DFT results

DFT-r2SCAN run on ordered Ta₀.₅Nb₂.₅Rh in P4̄m2, No. 115 finished: ε2^inter(3 eV) = 19, ε2^inter(5 eV) = 13
DFT-r2SCAN run on PtTi₃O in I4/mcm, No. 140 finished: ε2^inter(0.5 eV) = 62, ε2^inter(0.75 eV) = 43, ε2^inter(1 eV) = 34, ε2^inter(1.25 eV) = 36, ε2^inter(1.5 eV) = 29, ε2^inter(2 eV) = 16
DFT-r2SCAN run on AlTi₄AsN₂ in P6̄m2, No. 187 finished: ε2^inter(0.5 eV) = 59, ε2^inter(0.75 eV) = 46, ε2^inter(1 eV) = 40, ε2^inter(1.25 eV) = 29, ε2^inter(1.5 eV) = 25, ε2^inter(2 eV) = 22
DFT-r2SCAN run on ordered CoGe₀.₅Si₀.₅ in P2₁, No. 4 finished: ε2^inter(0.5 eV) = 38, ε2^inter(0.75 eV) = 49, ε2^inter(1 eV) = 19, ε2^inter(1.25 eV) = 12, ε2^inter(1.5 eV) = 18, ε2^inter(2 eV) = 22
DFT-r2SCAN run on MoWNb in C2/m, No. 12 finished: ε2^inter(3 eV) = 21, ε2^inter(5 eV) = 24
DFT-r2SCAN run on Cu₂Mg₃Ca in P6/mmm, No. 191 finished: ε2^inter(3 eV) = 4.1, ε2^inter(5 eV) = 3.0
DFT-r2SCAN run on Bi₃Au₂Ag₄ in C2/m, No. 12 finished: ε2^inter(3 eV) = 12, ε2^inter(5 eV) = 4.9
DFT-r2SCAN run on InRhMg₂Ba in P4/mmm, No. 123 finished: ε2^inter(0.5 eV) = 12, ε2^inter(0.75 eV) = 11, ε2^inter(1 eV) = 10, ε2^inter(1.25 eV) = 7.3, ε2^inter(1.5 eV) = 7.9, ε2^inter(2 eV) = 12